K$_{2}$NaO$_{5}$Pu (Immm) was studied in r²SCAN, where its total magnetic moment equals 0.00 μB per formula unit.
Within LDA, Ba2LaRu3O9 (P-3m1) (remark: another spin order may be lower) is found to have a total magnetic moment of 1.30 μB per formula unit.
Within HSE06, Li$_{2}$MgSi (P-43m) is found to have a total magnetic moment of 0.00 μB per formula unit.
Within BEEF-vdW, CoO$_{10}$Si$_{4}$ (P4/ncc) (remark: another spin order may be lower) is found to have a total magnetic moment of 3.00 μB per formula unit.
Y3Te4 (I4/mmm) was studied in r²SCAN, where its total magnetic moment equals 0.00 μB per formula unit.
CePd2Zn3 (P6/mmm) was studied in LDA, where its total magnetic moment equals 0.83 μB per formula unit.
Within HSE06, Ag$_{3}$Cu$_{3}$P$_{2}$S$_{8}$ (P1) is found to have a total magnetic moment of 0.00 μB per formula unit.
ZnBeS2 (R3m) was studied in r2SCAN+rVV10, where its total magnetic moment equals 0.00 μB per formula unit.